First-principles data

[r²SCAN+rVV10] tetragonal Pr2O2Te (102) on top of orthorhombic BaTiO3 (100): work per unit area to separate the interface into two free surfaces = 1.81 J m-2, shortest film–substrate distance = 1.87 Å, interfacial dipole energy = -0.98 eV
[r²SCAN+rVV10] anti-PbCl2-type Cs2S (101) on top of rhombohedral Sb2TeSe2 (0001): work per unit area to separate the interface into two free surfaces = 0.210 J m-2, shortest film–substrate distance = 3.61 Å
[r²SCAN+rVV10] cubic ZrO2 (110) on top of HfO2 (011) (Pbca): work per unit area to separate the interface into two free surfaces = 2.30 J m-2, shortest film–substrate distance = 1.94 Å, interfacial dipole energy = -0.61 eV
[r²SCAN+rVV10] ZnF2 (110) (rutile structure)/In (101) interface (remark: this method failed a lab check: a work of adhesion's change between two substrates): reversible work per unit area to separate the interface into two free surfaces = 0.51 J m-2, work of adhesion (lesser of the work of separation and twice the metal surface energy) = 0.51 J m-2, angle of contact = 91 degrees
[r²SCAN+rVV10] orthorhombic ZnGeN2 (120) on top of monoclinic BiVO4 (11-1): work per unit area to separate the interface into two free surfaces = 1.30 J m-2, shortest film–substrate distance = 1.82 Å, interfacial dipole energy = 0.778 eV
[r²SCAN+rVV10] rhombohedral MgB9N (0001) on top of rhombohedral LaAlO3 (0001): work per unit area to separate the interface into two free surfaces = 1.54 J m-2, shortest film–substrate distance = 1.40 Å, interfacial dipole energy = 0.61 eV
[r²SCAN+rVV10] hexagonal Hf (0001) on top of α-Al4SiC4 (10-10) (remark: this method failed a lab check: work of separation): work per unit area to separate the interface into two free surfaces = 3.37 J m-2
[r²SCAN+rVV10] monoclinic Y2Si2O7 (110) on top of rhombohedral InF3 (10-11): work per unit area to separate the interface into two free surfaces = 1.78 J m-2, shortest film–substrate distance = 2.08 Å, interfacial dipole energy = -2.14 eV